Simulation summary

With DFT (r2SCAN), we obtain for CaTaB<sub>4</sub> (P6/mmm, hexagonal) an electric field gradient (EFG) V<sub>zz</sub> at calcium nuclei of -2.35 ×10²¹ V/m², an electric field gradient asymmetry η at the calcium nucleus of 0.00, a Ca quadrupolar coupling magnitude of 2.32 MHz, a frequency of the uppermost Ca NQR line of 0.497 MHz, an electric field gradient (EFG) V<sub>zz</sub> at tantalum nuclei of 4.79 ×10²¹ V/m² and an electric field gradient asymmetry η at the tantalum nucleus of 0.00.
Calculations on In2Ga2Ge (P4/mbm) with DFT (r2SCAN) yield a Re(ε) at 633 nm of -38 and an Im(ε) at 633 nm of 25.
Calculations on Al<sub>3</sub>As<sub>2</sub>Sb (P31m, trigonal) with r2SCAN0 yield a calculated bandgap of 2.52 eV.
With DFT (r2SCAN), we obtain for 4H-AlN (P63mc) (at 600 K) a phonon frequency at which cumulative κ<sub>lat</sub> reaches 50% of the total of 216 1/cm and a phonon frequency at which cumulative κ<sub>lat</sub> reaches 90% of the total of 435 1/cm.